First-principles data

Formula	Space group	Method	Lowest zone-center optical phonon frequency (negative if imaginary) [cm^-1]
W2ZnO4	No. 227	PET-MAD-S 1.6 (machine-learned potential)	-510.6
CaLaNi	Cmcm	SevenNet-l3i5 (machine-learned potential)	38.37